According to HSE06 with spin-orbit coupling, CdPb₃Te₄ [Pm-3m] has a HSE06+SOC band gap of 0.00 eV.